Formula & Space group & Case & Theory & Result \\
\hline
Ba4P2I & R-3m & - & r2SCAN+rVV10 & calculated band gap with spin-orbit coupling 0.00 eV \\
Ga0.622Al0.378Sb & F-43m & random alloy & HSE & calculated band gap with spin-orbit coupling 1.11 eV; calculated least direct gap 1.33 eV; calculated gap bowing 0.29 eV \\
Ta5Nb5Ir2 & C2/m & - & r²SCAN & calculated band gap with spin-orbit coupling 0.00 eV \\
YIr2GeSi & P4/nmm & - & r²SCAN & calculated band gap with spin-orbit coupling 0.00 eV \\
hexagonal HfZrAl & P6₃/mmc & - & r²SCAN & calculated band gap with spin-orbit coupling 0.00 eV \\
triclinic IrNb₉S₂₀ & P1̄ & - & HSE & calculated band gap with spin-orbit coupling 0.00 eV \\
tetragonal ScTa₂Pt₉ & P4/mmm & - & r²SCAN & calculated band gap with spin-orbit coupling 0.00 eV \\
hexagonal V₄AuAlC₂ & P6̄m2 & - & r²SCAN & calculated band gap with spin-orbit coupling 0.00 eV \\
orthorhombic BaAgSn₂S₄ & Cmcm & - & r2SCAN+rVV10 & calculated band gap with spin-orbit coupling 0.00 eV \\
NaLa12Sn2VO24 & R3 & - & HSE & calculated band gap with spin-orbit coupling 3.31 eV \\
orthorhombic YPtAl₄ & Cmcm & - & r²SCAN & calculated band gap with spin-orbit coupling 0.00 eV \\
Al₀.₂₄₄In₀.₇₅₆Sb & F4̄3m & randomly substituted solid solution & HSE & calculated band gap with spin-orbit coupling 0.60 eV; calculated gap bowing 0.17 eV; bowing with spin-orbit coupling 0.10 eV \\